Computed values

Formula & Symmetry & Theory & Result \\
\hline
ZnMn2N3 & Immm, orthorhombic & r2SCAN & net magnetic moment per formula unit 0.00 μB \\
Ru2VSb & Fm-3m, cubic & r2SCAN & net moment per formula unit 0.00 μB \\